First-principles data

1. Ba3Mo2O7 in I4/mmm: PET-OMat-S (machine-learned potential) cell volume V 375.6 Å³, number of formula units Z 2